| Crystal | Space group | Theory | Result |
|---|---|---|---|
| GeMg2Si3Sr2Zn2 | C2 | GGA-PBEsol | volume of the unit cell (20 atoms) 408.5 Å³; volume per atom 20.43 Å³ |
| In2Te3 | P3m1 | PBE+D3(BJ) | unit cell volume (Z = 1) 182.5 Å³ |
| O2SeY2 | P-3m1 | r2SCAN+rVV10 | unit-cell volume 85.75 Å³; number of formula units Z 1 |
| HMoN3Si | R3m | r2SCAN+rVV10 | unit-cell volume (hexagonal axes) 171.4 Å³; number of atoms in the cell 18; volume per atom 9.520 Å³ |